First-principles data

With r²SCAN, we obtain for TiTaRhAu [P4mm, #99] (remark: metallic, and in good metals electrons carry most of the heat) a B/G ratio of 2.66, a longitudinal wave velocity of 4.60 km s⁻¹, a transverse acoustic velocity of 2.30 km s⁻¹, an average speed of sound of 2.59 km s⁻¹, a Debye temperature TD of 303 K and a κL,min of 0.80 W m-1 K-1. With r²SCAN, we obtain for MgNb2Se4 [C2/m, #12] (remark: metallic, and in good metals electrons carry most of the heat) a B/G ratio of 1.81, a longitudinal wave velocity of 4.64 km s⁻¹, a transverse acoustic velocity of 2.62 km s⁻¹, an average speed of sound of 2.91 km s⁻¹, a Debye temperature TD of 315 K and a κL,min of 0.73 W m-1 K-1. Calculations on Ba3NiON2 [P4/mmm, #123] with r²SCAN yield a B/G ratio of 2.25, a longitudinal wave velocity of 4.35 km s⁻¹, a transverse acoustic velocity of 2.30 km s⁻¹, an average speed of sound of 2.57 km s⁻¹, a Debye temperature TD of 276 K and a κL,min of 0.65 W m-1 K-1. With r²SCAN, we obtain for Sc3HfGeSi7 [Pmm2] (remark: metallic, and in good metals electrons carry most of the heat) a B/G ratio of 1.26, a longitudinal wave velocity of 6.57 km s⁻¹, a transverse acoustic velocity of 4.08 km s⁻¹, an average speed of sound of 4.50 km s⁻¹, a Debye temperature TD of 523 K and a κL,min of 1.3 W m-1 K-1. With r²SCAN, we obtain for Sc6MgAg5 [Immm, #71] (remark: metallic, and in good metals electrons carry most of the heat) a B/G ratio of 2.42, a longitudinal wave velocity of 4.70 km s⁻¹, a transverse acoustic velocity of 2.43 km s⁻¹, an average speed of sound of 2.72 km s⁻¹, a Debye temperature TD of 296 K and a κL,min of 0.71 W m-1 K-1. Calculations on Mg7Pd2In2 [Immm, #71] with r²SCAN (remark: metallic, and in good metals electrons carry most of the heat) yield a B/G ratio of 2.21, a longitudinal wave velocity of 4.55 km s⁻¹, a transverse acoustic velocity of 2.42 km s⁻¹, an average speed of sound of 2.70 km s⁻¹, a Debye temperature TD of 296 K and a κL,min of 0.71 W m-1 K-1. Calculations on PbFCl-type BaHCl with r²SCAN yield a B/G ratio of 1.87, a longitudinal wave velocity of 3.86 km s⁻¹, a transverse acoustic velocity of 2.16 km s⁻¹, an average speed of sound of 2.40 km s⁻¹, a Debye temperature TD of 250 K and a κL,min of 0.56 W m-1 K-1. Calculations on MgP2 [P21/c, #14] with r²SCAN yield a B/G ratio of 2.31, a longitudinal wave velocity of 6.46 km s⁻¹, a transverse acoustic velocity of 3.39 km s⁻¹, an average speed of sound of 3.79 km s⁻¹, a Debye temperature TD of 396 K and a κL,min of 0.91 W m-1 K-1. Calculations on LaNbGe3 [P63/mmc] with r²SCAN (remark: metallic, and in good metals electrons carry most of the heat) yield a B/G ratio of 1.60, a longitudinal wave velocity of 5.27 km s⁻¹, a transverse acoustic velocity of 3.07 km s⁻¹, an average speed of sound of 3.41 km s⁻¹, a Debye temperature TD of 369 K and a κL,min of 0.84 W m-1 K-1. With r²SCAN, we obtain for La2CrRh3As4 [P-4m2, #115] (remark: metallic, and in good metals electrons carry most of the heat) a B/G ratio of 2.40, a longitudinal wave velocity of 4.82 km s⁻¹, a transverse acoustic velocity of 2.49 km s⁻¹, an average speed of sound of 2.79 km s⁻¹, a Debye temperature TD of 312 K and a κL,min of 0.77 W m-1 K-1. With r²SCAN, we obtain for TiPtAu [P4/nmm, #129] (remark: metallic, and in good metals electrons carry most of the heat) a B/G ratio of 3.06, a longitudinal wave velocity of 4.27 km s⁻¹, a transverse acoustic velocity of 2.04 km s⁻¹, an average speed of sound of 2.29 km s⁻¹, a Debye temperature TD of 270 K and a κL,min of 0.73 W m-1 K-1. With r2SCAN+rVV10, we obtain for Sr4P [Fdd2, #43] (remark: metallic, and in good metals electrons carry most of the heat) a B/G ratio of 1.69, a longitudinal wave velocity of 3.44 km s⁻¹, a transverse acoustic velocity of 1.98 km s⁻¹, an average speed of sound of 2.20 km s⁻¹, a Debye temperature TD of 184 K and a κL,min of 0.32 W m-1 K-1. With r²SCAN, we obtain for Rh2IrCu [P4/mmm] (remark: metallic, and in good metals electrons carry most of the heat) a B/G ratio of 1.86, a longitudinal wave velocity of 5.57 km s⁻¹, a transverse acoustic velocity of 3.11 km s⁻¹, an average speed of sound of 3.46 km s⁻¹, a Debye temperature TD of 435 K and a κL,min of 1.2 W m-1 K-1. With r²SCAN, we obtain for CaP [P-62m, #189] a B/G ratio of 1.55, a longitudinal wave velocity of 6.55 km s⁻¹, a transverse acoustic velocity of 3.86 km s⁻¹, an average speed of sound of 4.28 km s⁻¹, a Debye temperature TD of 441 K and a κL,min of 0.95 W m-1 K-1. With r²SCAN, we obtain for La2Si3O9 [P63/m] a B/G ratio of 1.87, a longitudinal wave velocity of 4.96 km s⁻¹, a transverse acoustic velocity of 2.77 km s⁻¹, an average speed of sound of 3.09 km s⁻¹, a Debye temperature TD of 377 K and a κL,min of 0.98 W m-1 K-1. Calculations on AgCrF6 [P-1, #2] with r2SCAN+U yield a B/G ratio of 1.83, a longitudinal wave velocity of 3.47 km s⁻¹, a transverse acoustic velocity of 1.95 km s⁻¹, an average speed of sound of 2.17 km s⁻¹, a Debye temperature TD of 276 K and a κL,min of 0.75 W m-1 K-1. With r2SCAN+rVV10, we obtain for Tl6SI4 [P4/mnc] a B/G ratio of 1.48, a longitudinal wave velocity of 2.02 km s⁻¹, a transverse acoustic velocity of 1.20 km s⁻¹, an average speed of sound of 1.33 km s⁻¹, a Debye temperature TD of 120 K and a κL,min of 0.22 W m-1 K-1. Calculations on La2CoPt [Amm2, #38] with r²SCAN (remark: metallic, and in good metals electrons carry most of the heat) yield a B/G ratio of 3.26, a longitudinal wave velocity of 3.11 km s⁻¹, a transverse acoustic velocity of 1.45 km s⁻¹, an average speed of sound of 1.63 km s⁻¹, a Debye temperature TD of 168 K and a κL,min of 0.40 W m-1 K-1. With r2SCAN+rVV10, we obtain for Pt3RhTe8 [C2/m] (remark: metallic, and in good metals electrons carry most of the heat) a B/G ratio of 1.55, a longitudinal wave velocity of 3.29 km s⁻¹, a transverse acoustic velocity of 1.94 km s⁻¹, an average speed of sound of 2.15 km s⁻¹, a Debye temperature TD of 219 K and a κL,min of 0.47 W m-1 K-1. Calculations on NbZn2 [P63/mmc, #194] with r²SCAN (remark: metallic, and in good metals electrons carry most of the heat) yield a B/G ratio of 1.68, a longitudinal wave velocity of 5.75 km s⁻¹, a transverse acoustic velocity of 3.31 km s⁻¹, an average speed of sound of 3.68 km s⁻¹, a Debye temperature TD of 446 K and a κL,min of 1.1 W m-1 K-1. With r²SCAN, we obtain for Ca2ZrPt4Ga3 [P-4m2] (remark: metallic, and in good metals electrons carry most of the heat) a B/G ratio of 3.46, a longitudinal wave velocity of 4.05 km s⁻¹, a transverse acoustic velocity of 1.85 km s⁻¹, an average speed of sound of 2.08 km s⁻¹, a Debye temperature TD of 231 K and a κL,min of 0.60 W m-1 K-1. Calculations on Sc6Mg5Ge [Cmmm, #65] with r²SCAN (remark: metallic, and in good metals electrons carry most of the heat) yield a B/G ratio of 1.77, a longitudinal wave velocity of 5.83 km s⁻¹, a transverse acoustic velocity of 3.31 km s⁻¹, an average speed of sound of 3.68 km s⁻¹, a Debye temperature TD of 390 K and a κL,min of 0.88 W m-1 K-1. Calculations on CdZnTe2 [P-4m2] with r2SCAN+rVV10 yield a B/G ratio of 2.61, a longitudinal wave velocity of 3.52 km s⁻¹, a transverse acoustic velocity of 1.77 km s⁻¹, an average speed of sound of 1.99 km s⁻¹, a Debye temperature TD of 188 K and a κL,min of 0.40 W m-1 K-1. With r²SCAN, we obtain for Y3AgO6 [P-1, #2] a B/G ratio of 2.19, a longitudinal wave velocity of 6.43 km s⁻¹, a transverse acoustic velocity of 3.43 km s⁻¹, an average speed of sound of 3.83 km s⁻¹, a Debye temperature TD of 479 K and a κL,min of 1.3 W m-1 K-1. With r2SCAN+rVV10, we obtain for Al5Sb3Te3 [Pmm2] a B/G ratio of 1.79, a longitudinal wave velocity of 4.07 km s⁻¹, a transverse acoustic velocity of 2.31 km s⁻¹, an average speed of sound of 2.57 km s⁻¹, a Debye temperature TD of 244 K and a κL,min of 0.49 W m-1 K-1. Calculations on BaInSn4 [Immm, #71] with r²SCAN (remark: metallic, and in good metals electrons carry most of the heat) yield a B/G ratio of 1.69, a longitudinal wave velocity of 3.18 km s⁻¹, a transverse acoustic velocity of 1.83 km s⁻¹, an average speed of sound of 2.03 km s⁻¹, a Debye temperature TD of 192 K and a κL,min of 0.38 W m-1 K-1. With r²SCAN, we obtain for NbVCu [P21/m] (remark: metallic, and in good metals electrons carry most of the heat) a B/G ratio of 2.77, a longitudinal wave velocity of 5.50 km s⁻¹, a transverse acoustic velocity of 2.72 km s⁻¹, an average speed of sound of 3.05 km s⁻¹, a Debye temperature TD of 373 K and a κL,min of 1.0 W m-1 K-1. Calculations on SbAs3 [R3m] with r2SCAN+rVV10 (remark: metallic, and in good metals electrons carry most of the heat) yield a B/G ratio of 1.54, a longitudinal wave velocity of 3.71 km s⁻¹, a transverse acoustic velocity of 2.19 km s⁻¹, an average speed of sound of 2.42 km s⁻¹, a Debye temperature TD of 251 K and a κL,min of 0.54 W m-1 K-1. With r²SCAN, we obtain for TiPd6Zn5 [P2/m] (remark: metallic, and in good metals electrons carry most of the heat) a B/G ratio of 2.78, a longitudinal wave velocity of 4.94 km s⁻¹, a transverse acoustic velocity of 2.43 km s⁻¹, an average speed of sound of 2.73 km s⁻¹, a Debye temperature TD of 336 K and a κL,min of 0.93 W m-1 K-1. With r²SCAN, we obtain for SrMg3GeN4 [I41/a, #88] a B/G ratio of 1.66, a longitudinal wave velocity of 7.31 km s⁻¹, a transverse acoustic velocity of 4.22 km s⁻¹, an average speed of sound of 4.69 km s⁻¹, a Debye temperature TD of 593 K and a κL,min of 1.6 W m-1 K-1. With r2SCAN+rVV10, we obtain for (H3O)Na3(UO2)2(SeO3)4·H2O [P-1, #2] a B/G ratio of 1.99, a longitudinal wave velocity of 3.41 km s⁻¹, a transverse acoustic velocity of 1.87 km s⁻¹, an average speed of sound of 2.08 km s⁻¹, a Debye temperature TD of 262 K and a κL,min of 0.71 W m-1 K-1. With r²SCAN, we obtain for Sr9Cu2Zn4O14 [C2/m] a B/G ratio of 2.16, a longitudinal wave velocity of 5.37 km s⁻¹, a transverse acoustic velocity of 2.87 km s⁻¹, an average speed of sound of 3.21 km s⁻¹, a Debye temperature TD of 384 K and a κL,min of 1.0 W m-1 K-1.